[r2SCAN meta-GGA] ClCu2O2Y (Cmmm, #65): volume of the conventional unit cell = 203.2 Å³, number of formula units Z = 2, volume per atom = 16.93 Å³
[DFT (PBEsol)] β-brass (CuZn): volume of the conventional unit cell = 24.73 Å³, number of formula units Z = 1, volume per atom = 12.36 Å³
[r2SCAN meta-GGA] HgBeZn2S2Se2 (P2): volume of the conventional unit cell = 168.8 Å³, number of atoms in the cell = 8, volume per atom = 21.11 Å³
[Stillinger-Weber (force field)] SeTeZn2 (P3m1, #156): volume of the conventional unit cell = 102.5 Å³, number of atoms in the cell = 4, volume per atom = 25.64 Å³
[r2SCAN meta-GGA] GaIn2N6Sc3 (P3m1, #156): volume of the conventional unit cell = 171.1 Å³, number of atoms in the cell = 12
[DFT-LDA] N3P2Sc5 (R-3m, #166): volume of the conventional unit cell (hexagonal axes, Z = 3) = 395.6 Å³, volume per atom = 13.19 Å³
[DFT (PBEsol)] ZrZnAg2 (I-4m2): volume of the conventional unit cell (Z = 2) = 136.1 Å³, volume per atom = 17.01 Å³
[DFT (PBEsol)] CaAg2GeS4 (I222): volume of the conventional unit cell = 335.0 Å³, number of atoms in the cell = 16